At the r2SCAN level, Ag$_{4}$SO$_{4}$Te (No. 198) (remark: signs depend on the cell's orientation) shows a piezoelectric stress coefficient (e14) of -0.04 C/m².